Computed values

With r2SCAN+rVV10, we obtain for orthorhombic LiInSe2 a volume of the unit cell of 414.9 Å³ and a number of formula units Z of 4.
Calculations on Ag2 Ga1 In1 Se4 in I-4 with r2SCAN meta-GGA yield a unit cell volume (16 atoms) of 423.3 Å³.
With DFT-LDA, we obtain for LiBaScP2 in I-4m2 a unit cell volume of 220.5 Å³, a number of formula units Z of 2 and a volume per atom of 22.05 Å³.
With r2SCAN meta-GGA, we obtain for In1 Na1 Se2 in R-3m a unit-cell volume (hexagonal axes, Z = 3) of 289.0 Å³.